Calculated properties

r2SCAN meta-GGA gives BaMgAu2Al [I-4m2, No. 119] a closest Au–Al contact distance of 2.68 Å, a closest Mg–Au contact distance of 2.68 Å and a closest Ba–Au contact distance of 3.52 Å.
r2SCAN meta-GGA predicts that SrMg2CoGa [P4/mmm, No. 123] has a closest Co–Ga contact distance of 2.34 Å, a closest Mg–Co contact distance of 2.45 Å and a closest Sr–Mg contact distance of 3.39 Å.
r2SCAN meta-GGA predicts that MgHf4Co5 [P4/mmm, No. 123] has a closest Hf–Co contact distance of 2.64 Å and a closest Mg–Co contact distance of 2.76 Å.
r2SCAN meta-GGA predicts that YPd4In6 [I-42m, No. 121] has a closest Pd–In contact distance of 2.64 Å and a closest Y–Pd contact distance of 3.22 Å.
r2SCAN+rVV10 gives BaPdCl4 [Pbcn, No. 60] a closest Pd–Cl contact distance of 2.31 Å and a closest Ba–Cl contact distance of 3.14 Å.
r2SCAN meta-GGA gives VNiPt [Pmmn, No. 59] a closest V–Ni contact distance of 2.38 Å and a closest Ni–Pt contact distance of 2.61 Å.
r2SCAN meta-GGA predicts that SrPd3O4 [Pm-3n, No. 223] has a closest Pd–O contact distance of 2.07 Å and a closest Sr–O contact distance of 2.53 Å.
r2SCAN meta-GGA predicts that Zn2PdO4 [Imma, No. 74] has a closest Zn–O contact distance of 1.93 Å and a closest Pd–O contact distance of 2.01 Å.
r2SCAN meta-GGA predicts that RhPtIn [P63/mmc] has a closest Rh–In contact distance of 2.62 Å and a shortest Pt–Pt distance of 2.72 Å.
r2SCAN meta-GGA gives Ba4PbO5 [I4, No. 79] a closest Pb–O contact distance of 2.15 Å and a closest Ba–O contact distance of 2.70 Å.
r2SCAN meta-GGA gives BiMg2SbO6 [R3, No. 146] a closest Sb–O contact distance of 1.99 Å, a closest Mg–O contact distance of 2.03 Å and a closest Bi–O contact distance of 2.26 Å.
r2SCAN+rVV10 gives Np2BrCl8 [C2/m, No. 12] a closest Np–Cl contact distance of 2.46 Å and a closest Np–Br contact distance of 2.92 Å.
r2SCAN meta-GGA predicts that Zn2Si2As3P [C2, No. 5] has a closest Si–P contact distance of 2.27 Å, a closest Si–As contact distance of 2.36 Å and a closest Zn–P contact distance of 2.37 Å.
r2SCAN meta-GGA predicts that La8MgCu2 [C2/m, No. 12] has a closest La–Cu contact distance of 2.81 Å and a closest La–Mg contact distance of 3.37 Å.
r2SCAN+rVV10 predicts that CdSn2O2Br2 [C2/m, No. 12] has a closest Sn–O contact distance of 2.16 Å, a closest Cd–O contact distance of 2.27 Å and a closest Cd–Br contact distance of 2.76 Å.
r2SCAN meta-GGA gives CdRhIO6 [P-31c, No. 163] a closest I–O contact distance of 1.92 Å, a closest Rh–O contact distance of 2.02 Å and a closest Cd–O contact distance of 2.31 Å.
r2SCAN+rVV10 predicts that La2CoGaSb [P4/mmm, No. 123] has a closest Co–Ga contact distance of 2.29 Å, a closest La–Co contact distance of 2.62 Å and a closest La–Sb contact distance of 3.48 Å.
r2SCAN meta-GGA predicts that PdPt5B3 [C2/m, No. 12] has a closest Pt–B contact distance of 2.09 Å and a closest Pd–B contact distance of 2.15 Å.
r2SCAN+rVV10 predicts that SrCaSe2 [R-3m, No. 166] has a closest Ca–Se contact distance of 2.99 Å and a closest Sr–Se contact distance of 3.09 Å.
r2SCAN meta-GGA gives HfCuSi [I4/mmm, No. 139] a closest Cu–Si contact distance of 2.46 Å and a closest Hf–Si contact distance of 2.70 Å.
r2SCAN meta-GGA gives Nb7Pt [R-3m, No. 166] a closest Nb–Pt contact distance of 2.71 Å and a shortest Nb–Nb distance of 2.79 Å.
r2SCAN+rVV10 gives CdInPuCl6 [P-31c, No. 163] a closest Cd–Cl contact distance of 2.64 Å, a closest Pu–Cl contact distance of 2.73 Å and a closest In–Cl contact distance of 3.12 Å.
r2SCAN meta-GGA predicts that Li3Ni3Sn2 [R3m, No. 160] has a closest Ni–Sn contact distance of 2.53 Å, a closest Li–Ni contact distance of 2.55 Å and a shortest Li–Li distance of 2.60 Å.
r2SCAN+rVV10 predicts that TlPdAuCl6 [Cm, No. 8] has a closest Pd–Cl contact distance of 2.27 Å, a closest Au–Cl contact distance of 2.28 Å and a closest Tl–Cl contact distance of 3.08 Å.